First-principles data

Crystal	Method	Remark	Hole barrier [eV]
largely disordered Sc₃V/amorphous HfSiO₄ stack, with 2 O/nm² at the interface	r²SCAN with HSE06 band edges	a learned potential made the glass; doubtful	4.904
crystalline VN/amorphous ZrO₂ stack, with 7 O/nm² at the interface	r²SCAN with HSE06 band edges	a learned potential made the glass; doubtful	2.456